Calculated properties

| Compound | Space group | System | Method | Remark | Result |
|---|---|---|---|---|---|
| monoclinic Ca2MnRh2 | C2/c | - | DFT (r2SCAN) | - | V/N 20.9 Å³/atom |
| BeHg2Se2Te | Imm2 | - | DFT-PBEsol | - | volumetric mass density 7.410 g/cm³; mean nearest-neighbour distance 2.400 angstrom; a-axis lattice constant 4.183 angstrom; length of lattice vector b 12.34 angstrom; lattice parameter c 6.039 angstrom; mean bond length between the Be site and its 4 nearest neighbours 2.341 angstrom |
| cubic GaNiSn | F-43m | - | DFT (r2SCAN) | - | plasma energy ħω_p 7.4 eV; rms Fermi velocity √⟨v_F²⟩ 1.07 ×10⁶ m/s; ω_log 15 meV; ħω̄_2 17 meV; λ⟨ω²⟩ 100 meV²; phonon energy at which the cumulative electron-phonon coupling λ(ω) reaches half its total 17 meV |
| ScWC2 | R-3m | - | DFT (r2SCAN) | - | interband contribution to ε2 at 3 eV 12; interband contribution to ε2 at 5 eV 11 |
| monoclinic CuO10P2Ti2 | P21/c | at 600 K | DFT (r2SCAN) | - | lattice heat conductivity 2.3 W/m·K; isotope-pure lattice thermal conductivity (LTC) 2.3 W/m·K; lattice thermal conductivity at a grain size of 100 nm 2.1 W/m·K; lattice thermal diffusivity 0.75 mm²/s; volumetric heat capacity at constant volume 3.08 MJ/(m³ K); heat-capacity-weighted anharmonic linewidth-to-frequency ratio in percent 4.9 |
| orthorhombic manganese selenite | Pnma | - | r2SCAN+U | - | bulk modulus K 88 GPa |
| monoclinic HfO5W | C2/m | -0.5% uniaxial strain along [001] | DFT (r2SCAN) | doubtful | conduction-band effective mass 1.27 m0 |
| tetragonal CuRh9Ta2 | P4/mmm | - | DFT (r2SCAN) | - | Drude plasma energy ħΩ_p 4.76 eV; Fermi velocity vF (rms) 3.77 ×10⁵ m/s; ρλ 9.40 ×10⁻¹⁶ Ω m²; ħω_p,min 3.90 eV; ωp,max 5.13 eV; product of bulk resistivity and mean free path (ρ0λ) along the optimal axis 8.18 ×10⁻¹⁶ Ω m² |
| tetragonal Ni9Si2Zn | P4/mmm | - | DFT (r2SCAN) | - | DOS at EF 0.60 per eV per atom |
| monoclinic Hg2IrLi2O6 | C2/m | 193Ir Mössbauer spectrum | DFT (r2SCAN) | - | δ(Ir) relative to metallic Ir 0.70 mm/s |
| orthorhombic LiO5TeV | P212121 | self-trapped electron | DFT (r2SCAN) | - | self-trapping energy EST 1.10 eV; depth of the level below the bottom of the conduction band 2.17 eV; structural distortion energy ΔE_dist 1.07 eV; barrier height for site-to-site hopping 0.49 eV |
| Li2ZnGeS4 | Pc | electrons | r2SCAN+SOC | - | Seebeck coefficient (1e+18 cm⁻³ doping, 900 K) -744 μV/K; Seebeck coefficient (1e+19 cm⁻³ doping, 900 K) -545 μV/K; Seebeck coefficient (1e+20 cm⁻³ doping, 900 K) -347 μV/K; Seebeck coefficient (1e+21 cm⁻³ doping, 900 K) -149 μV/K |
| orthorhombic KO12Ta3Te2 | Pbcm | - | DFT (r2SCAN) | - | energy above the convex hull 0.0 meV per atom; cohesion energy 5.92 eV per atom; volumetric mass density 6.59 g/cm³; formation energy with SOC -2.395 eV per atom |
| tetragonal strontium aluminum tantalate | I4/m | on the lattice of Sr2AlBiO6 | HLE16 | - | computed minimum direct band gap 3.546 eV |
| weberite CuF7FeNa2 | C2/c | - | r2SCAN+U | - | mean Bader atomic volume of sodium 8.9 Å³; mean Bader atomic volume of copper 8.7 Å³; mean Bader atomic volume of iron 7.3 Å³; mean Bader atomic volume of fluorine 14.9 Å³ |
| orthorhombic Fe3Pd | Cmmm | - | DFT (LDA) | - | net magnetization 1.99 μB/atom |
| hexagonal IrV3Zr2 | P63/mmc | (10-10) surface, 8.9 Å film | r2SCAN+SOC | - | computed bandgap 0.00 eV |
| Cu2InS3 | Cc | - | DFT (r2SCAN) | - | elastic stiffness C11 121 GPa; elastic stiffness C12 59.6 GPa; elastic stiffness C13 53.9 GPa; elastic stiffness C22 120 GPa; elastic stiffness C23 55.6 GPa; elastic stiffness C33 126 GPa |
| monoclinic AgK2Se8U3 | Cm | - | r2SCAN+rVV10 | - | K 3p orbital occupancy per atom 6.0; band center ε_3p − EF of occupied K states -13.98 eV; Ag 4d orbital occupancy per atom 9.8; band center ε_4d − EF of occupied Ag states -3.53 eV; U 6d orbital occupancy per atom 2.4; U 5f orbital occupancy per atom 2.9 |
| lanthanum(001)/layered boron nitride-type boron nitride (0001) interface | - | - | r2SCAN+rVV10 | - | interfacial distance 3.34 angstrom |
| melt-quenched amorphous Ti33.33O66.67 (at.%) | - | Ba incorporated on the Ti site, mean over sites, Fermi level at the valence band's top, against bcc Ba and ω-Ti | DFT (r2SCAN) | the same calculation in HSE06 failed its lab check; a learned potential made the glass | defect formation energy (q = 0) 4.65 eV; defect formation energy (q = -1) 6.31 eV; defect formation energy (q = -2) 6.82 eV |
| NiV2O6 | C2/m | - | r2SCAN+U | - | elastic stiffness C11 130 GPa; elastic stiffness C12 97.2 GPa; elastic stiffness C13 26.3 GPa; elastic stiffness C22 225 GPa; elastic stiffness C23 88.0 GPa; elastic stiffness C33 85.5 GPa |
| scheelite-type silver pertechnetate | I41/a | - | DFT (r2SCAN) | - | bulk modulus K 50 GPa |
| trigonal potassium hexafluorogermanate | P-3m1 | - | DFT (r2SCAN) | - | mean K on-site force constant 37 N/m; mean Ge on-site force constant 614 N/m; mean F on-site force constant 147 N/m |
| tetragonal MnO6WZn | P42nm | - | r2SCAN+U | - | band gap pressure coefficient 20.1 meV/GPa; computed derivative of the band gap with respect to ln V -4.23 eV; computed aV (lowest direct gap) -4.23 eV; logarithmic volume derivative of the magnetic moment 0.54; bulk modulus under hydrostatic loading 211 GPa |
| orthorhombic CdCsGdO3 | Cmcm | - | r2SCAN shifted to the HSE06 gap | - | refractive index n (λ → ∞) 1.88; electronic dielectric constant 3.52; refractive index at 589 nm 1.92; birefringence in the long-wavelength limit 0.111; birefringence at 589 nm 0.124; constringence 26 |
| rhombohedral Ge3Sc8SeTe4 | R-3m | - | DFT (r2SCAN) | - | unscreened Drude plasma frequency ħω_p 3.09 eV; smallest eigenvalue of the unscreened plasma frequency tensor 2.70 eV; lowest plasmon excitation energy 16.61 eV; solar absorptivity of the opaque material 59 %; visible transmittance T_vis at a film thickness of 10 nm 38 %; energy width ΔE of the hyperbolic window 0.00 eV |
| cubic Gd2O7V2 | Fd-3m | - | DFT (r2SCAN) | - | magnetic moment at the V site 0.84 Bohr magnetons |
| tetragonal BaLa2O5Pt | P4/mbm | - | DFT (r2SCAN) | - | magnitude of the La quadrupole coupling constant 42.3 MHz; highest NQR transition frequency for La 8.99 MHz |
| monoclinic F16Sn7 | C2/c | - | r2SCAN+rVV10 | - | bulk modulus divided by modulus of rigidity 1.82; speed of sound (longitudinal) 2.83 km s⁻¹; shear wave velocity 1.59 km s⁻¹; vm 1.77 km s⁻¹; characteristic Debye temperature Θ 207 K; amorphous limit of the lattice thermal conductivity 0.52 W/m·K |
| triclinic barium pyrosulfate | P-1 | - | DFT (r2SCAN) | - | modulus of elasticity in shear 6.6 GPa; modulus of elasticity in tension 17.4 GPa; ν 0.33; volumetric mass density 2.74 g/cm³; bulk modulus under hydrostatic loading 8.7 GPa; universal elastic anisotropy index 13 |
| MgAl8 | I4/mmm | - | N12 | doubtful | density of states within about 0.2 eV of the Fermi energy 0.361 states/eV per atom |